Simulation summary

4H-ZnS ((11-20)-plane biaxial strain: +0.5%) was studied in HSE (remark: doubtful: the reference from which the result counts may be unsound), where its E(ε) − E(0) equals -0.262 meV/atom.
3R-MoS2 (+3% axial strain along [11-20] at fixed cross-section) was studied in BEEF-vdW, where its E(ε) − E(0) equals 9.485 meV/atom and its σ (uniaxial, tension positive) equals 5.251 GPa.
Within GGA-PBEsol, Zn3HgW2O8 (P1) (+2.4% uniaxial strain along [001], other dimensions held) is found to have an E(ε) − E(0) of 2.113 meV/atom and a σ (uniaxial, tension positive) of 1.987 GPa.
Within DFT-LDA, Cs2AgAuTe2 (P-6m2, No. 187) (under uniaxial strain of -1% in the [0001] direction) is found to have an E(ε) − E(0) of 0.382 meV/atom and a σ (uniaxial, tension positive) of -0.341 GPa.